compound & symmetry & theory & remark & result \\
\hline
SrCa2CuF8 & P-1 & r²SCAN & - & total magnetic moment per formula unit 1.00 μB \\
Cd14 Si1 Te16 & I-42m, tetragonal & r²SCAN+rVV10 & - & total spin moment per formula unit 0.00 μB \\
Sc4CoCu3 & P4/mmm & r²SCAN & - & total magnetic moment 0.6 μB per formula unit \\
Bi1 Ge3 Te6 & P-1, triclinic & r²SCAN+rVV10 & - & total spin moment 0.00 μB per formula unit \\
Fe1 Pt2 & Immm, orthorhombic & r²SCAN & - & magnetic moment 3.91 μB per formula unit \\
Mg1 O4 Y2 & P2_1/m, monoclinic & r²SCAN & - & total magnetic moment 0.00 μB/formula unit \\
C1 N1 Ti6 & P-31c, trigonal & GGA-PBEsol & - & total moment μ_tot 0.00 μB per formula unit \\
Cs2 Pd1 Pt2 S4 & Fddd, orthorhombic & r²SCAN+rVV10 & - & total spin moment per formula unit 0.00 μB \\
MoTeCl3O2F3 & Cm & r²SCAN+rVV10 & - & total magnetic moment 0.00 μB/formula unit \\
As1 Fe2 & P4/nmm, tetragonal & r²SCAN & - & magnetic moment 0.00 μB/formula unit \\
Cs1 Nd1 S2 & P6_3/mmc, hexagonal & r²SCAN+rVV10 & 4f moments left out & magnetic moment per formula unit 0.00 μB \\
As1 Bi1 La3 & Pnma, orthorhombic & r²SCAN+rVV10 & - & net moment 0.93 μB/formula unit \\
MnPdO4 & P21/c & r²SCAN+U & - & net magnetic moment 0.00 μB/formula unit \\
F4 Mn1 V1 & P2_1/c, monoclinic & r²SCAN+U & - & total magnetic moment 0.00 μB/formula unit \\
Mo1 Re1 S3 Se1 & P3m1, trigonal & rev-vdW-DF2 & - & total magnetic moment 0.42 μB per formula unit \\
As1 Be1 Li1 & P4/nmm, tetragonal & r²SCAN+rVV10 & - & net magnetic moment 0.00 μB per formula unit \\